First-principles data

orthorhombic KHg<sub>2</sub>Cl<sub>5</sub> [#63]
functional: r2SCAN+rVV10
EFG tensor eigenvalue V<sub>zz</sub> for K: 1.48 ×10²¹ V/m²
asymmetry parameter η of the K EFG tensor: 0.82
absolute value of eQV_zz/h at the potassium nucleus: 2.16 MHz
highest ν<sub>NQR</sub>(K): 1.20 MHz

TiV2Pd [Ama2]
functional: r²SCAN
net magnetization: 0.01 μB per atom

tetragonal bismuth cuprate [#139]
functional: HSE
calculated minimum direct energy gap: 2.12 eV
calculated E<sub>gap</sub> with SO coupling: 2.02 eV
lab value: Bi2CuO4 (P4/ncc): band gap = 1.8 eV (p-type)

orthorhombic RbCu<sub>2</sub>I<sub>3</sub> [#63]
functional: r2SCAN+rVV10
Pugh ratio (K/G): 2.11
longitudinal sound velocity v<sub>L</sub>: 2.41 km/s
sound velocity v<sub>T</sub> (shear mode): 1.30 km/s
average speed of sound: 1.45 km/s
Debye temperature θ<sub>D</sub>: 134 K
minimal lattice thermal conductivity (k<sub>min</sub>): 0.27 W/m·K

amorphous 75.4Al<sub>2</sub>O<sub>3</sub>-12.3HfO<sub>2</sub>-12.3SiO<sub>2</sub> (mol%)
functional: r2SCAN+rVV10
remark: a learned potential made the glass
harmonic vibrational heat capacity per unit mass at 500 K: 0.855 J g⁻¹ K⁻¹
harmonic vibrational heat capacity per unit mass at 600 K: 0.900 J g⁻¹ K⁻¹

cubic MoMn<sub>3</sub>C [#221], double counting: fixed, bands: r2scan, kelvin: 600
functional: r2SCAN+DMFT at 600 K with a fixed double counting, paramagnetic
gap in the paramagnetic DMFT spectral function: 0.0 eV
DMFT mass enhancement: 1.46
linear specific-heat coefficient γ (DMFT, per f.u.): 7.7 mJ/(mol K²)
largest screened local moment along one axis from paramagnetic DMFT: 0.23 μB
largest single-axis instantaneous local moment from dynamical mean-field theory: 1.94 μB

Sc3Hf3TiN8 [R-3m]
functional: r²SCAN
real relative permittivity (n² − k²) at 633 nm: 6.0
imaginary dielectric function ε<sub>2</sub>(633 nm): 0.72

trigonal Cr<sub>2</sub>TaO<sub>6</sub> [#162]
functional: r2SCAN+U
EFG tensor eigenvalue V<sub>zz</sub> for Cr: 1.61 ×10²¹ V/m²
asymmetry parameter η of the Cr EFG tensor: 0.00
absolute value of eQV_zz/h at the chromium nucleus: 5.85 MHz
highest ν<sub>NQR</sub>(Cr): 2.93 MHz
EFG tensor eigenvalue V<sub>zz</sub> for Ta: -5.91 ×10²¹ V/m²
asymmetry parameter η of the Ta EFG tensor: 0.00